DFT results

Within PBE0, a complex of O-site C and an O vacancy in beta-Ga2O3 (C2/m) (remark: C_O–v_O(+6) may not be converged; the host may rearrange around C_O–v_O(+4); the host may rearrange around C_O–v_O(+6)) is found to have a (6+/4+) level relative to the valence band maximum of 2.03 eV.
triclinic C18H15ClN2O2 (P-1) was studied in r2SCAN+rVV10 shifted to the HSE06 gap, where its long-wavelength refractive index equals 1.80, its electronic dielectric constant equals 3.23, its index of refraction at 589 nm equals 1.85, its optical birefringence (λ → ∞) equals 0.277, its optical birefringence at 589 nm equals 0.318 and its νd equals 21.
Cmcm Pd3S(001) on a Fd-3m Bi2Sn2O7(110) substrate was studied in r2SCAN+rVV10, where its shortest interatomic distance across the interface equals 2.16 Å.
Within r2SCAN+U, orthorhombic Cr3BO6 (Pnma) is found to have a Curie–Weiss temperature of -112 K.
Within r²SCAN, monoclinic EuCs3F7 (Cm) is found to have a m*_DOS (electrons) of 12 m₀, an electron effective density of states (Nc) at 300 K of 9.9e+20 per cm³, an energy separation to the next conduction band of the same spin of 0.20 eV, a separation between the spin-up and spin-down conduction band minima of 3.82 eV, an effective mass of holes of 13 m₀ and a density of states effective mass of holes of 9.7 m₀.
A complex of Al-site Hf and Al-site La in sapphire (Al2O3) was studied in HSE (remark: Hf_Al–La_Al(+3) may not be converged), where its binding energy (p-type limit, EF = Ev, positive means attraction) equals -0.21 eV.
Within r2SCAN+rVV10, K2PbZnCl6 (R-3) is found to have an electron effective mass in the ab plane of 0.49 m₀ and an effective mass of electrons along the crystallographic c axis of 0.52 m₀.
Within PET-OMAD-S (machine-learned potential), BeCdSeTe (Pmm2) (+1.5% uniaxial strain along [001]) is found to have a mean atomic volume of 24.8 A^3/atom.
Na on the Pb site in monoclinic PbNaB5O9 (P21/c) (at the defect's most favorable μ limit) was studied in r2SCAN with HSE06 band edges (remark: further charges may be stable), where its energy of defect formation with the Fermi level at the gap centre equals 0.06 eV.
As on the Ga site in chalcopyrite AlGaAs2 (at the defect's most favorable μ limit) was studied in r2SCAN with HSE06 band edges (remark: further charges may be stable), where its energy of defect formation with the Fermi level at the gap centre equals 1.45 eV.
Within r²SCAN, monoclinic IrNaCs3O4 (C2/c) is found to have an E_above_hull of 0.0 meV per atom, a cohesive energy of 3.78 eV per atom, a density of 5.50 g/cm³ and a formation energy per atom including spin-orbit coupling of -1.386 eV per atom.
Within r²SCAN, Mg3NiRh2Zn3 (P-62m) is found to have an elastic modulus c11 of 175 GPa, an elastic modulus c12 of 93.9 GPa, an elastic modulus c13 of 82.0 GPa, an elastic modulus c33 of 117 GPa and an elastic modulus c44 of 35.7 GPa.
double perovskite UMnSr2O6 (calculated at 300 K) was studied in r2SCAN+U, where its intragranular κ_lat along the a axis (grain size 100 nm) equals 2.3 W m⁻¹ K⁻¹, its lattice contribution to the thermal conductivity along b within one grain of size 100 nm equals 2.1 W m⁻¹ K⁻¹ and its c-axis κph within one 100 nm crystallite equals 2.3 W m⁻¹ K⁻¹.
Within G₀W₀@r2SCAN, cubic Pt2Ti3LiO (Fd-3m) (start: r²SCAN) is found to have a τe at 2 eV (G₀W₀) of 2.2 fs, a hot-electron inelastic mean free path at 2 eV calculated with G0W0 of 0.2 nm, a quasihole lifetime at 2 eV from one-shot GW of 4.5 fs, a hole λ_inel (2 eV, G₀W₀) of 0.7 nm and a hot-electron inelastic mean free path at 5 eV calculated with G0W0 of 0.3 nm.
Holes in HoPO4 (I41/amd) was studied in r2SCAN + spin-orbit coupling, where its maximum PF/τ at 300 K equals 15 ×10¹⁰ W/(m K² s), its maximum PF/τ at 600 K equals 45 ×10¹⁰ W/(m K² s) and its maximum PF/τ at 900 K equals 62 ×10¹⁰ W/(m K² s).
orthorhombic NbGe (Cmcm) was studied in r²SCAN, where its worst-axis ρ0λ equals 46.9 ×10⁻¹⁶ Ω m².